DFT results

Formula; Symmetry; Method; Site moments (Ba) [μB]
rhombohedral AlBaCuSr; R3m; r2SCAN+rVV10; 0.07